Ba$_{12}$TiO$_8$(O$_2$)$_6$ [I4/mmm, no. 139] was studied in r2SCAN, where its magnetic moment per atom equals 0.00 Bohr magnetons per atom.
Within HSE06+D3, SnGeSeS [R3m, no. 160] is found to have a magnetic moment per atom of 0.00 Bohr magnetons per atom.
Tl$_2$ReI$_2$Br$_4$ [C2/m, no. 12] was studied in r2SCAN+rVV10, where its magnetic moment per atom equals 0.00 Bohr magnetons per atom.
Within r2SCAN, ZnSi$_8$P [P-3m1, no. 164] is found to have a magnetic moment per atom of 0.00 Bohr magnetons per atom.
Sr$_3$Cu$_2$O$_4$ [Cmcm, no. 63] was studied in r2SCAN, where its magnetic moment per atom equals 0.00 Bohr magnetons per atom.
Fe2Ru9Cu [P4/mmm] (-0.75% biaxial strain in the (001) plane) was studied in PBEsol, where its magnetic moment per atom equals 0.06 Bohr magnetons per atom.
Within r2SCAN, VCo$_3$Be$_2$ [P-3m1, no. 164] is found to have a magnetic moment per atom of 0.00 Bohr magnetons per atom.
Within r2SCAN, NbMnCo$_2$ [Fm-3m, no. 225] is found to have a magnetic moment per atom of 1.51 Bohr magnetons per atom.
Within r2SCAN, AgMg(CO3)2 [P-1] is found to have a magnetic moment per atom of 0.00 Bohr magnetons per atom.
Within PBEsol, Mn$_4$Zn$_3$GaGe$_4$ [Amm2, no. 38] is found to have a magnetic moment per atom of 0.66 Bohr magnetons per atom.
MnFe$_5$In$_4$ [P4/mmm, no. 123] was studied in PBEsol+SOC, where its magnetic moment per atom equals 1.18 Bohr magnetons per atom.
FrRbAg$_2$F$_5$ [P4/mmm, no. 123] was studied in r2SCAN, where its magnetic moment per atom equals 0.03 Bohr magnetons per atom.
Fe$_3$Si [Fm-3m, no. 225] was studied in r2SCAN0 (remark: in its own antiferromagnetic order), where its magnetic moment per atom equals 0.00 Bohr magnetons per atom. In the lab, it shows a saturation moment per atom of 1.15 μB (D0_3, polycrystal, 300 K, MPMS magnetometry).
Within r2SCAN+SOC, FeRh$_2$In [P4/mmm, no. 123] is found to have a magnetic moment per atom of 1.17 Bohr magnetons per atom.
RuSbI [P213] was studied in r2SCAN+rVV10, where its magnetic moment per atom equals 0.00 Bohr magnetons per atom.
CrAs [P6$_3$/mmc, no. 194] was studied in r2SCAN, where its magnetic moment per atom equals 0.00 Bohr magnetons per atom. In experiments on CrAs (zincblende, F-43m), the saturation moment per atom is 1.5 μB (film, 300 K, epitaxial on GaAs(001), field in plane, SQUID magnetometry).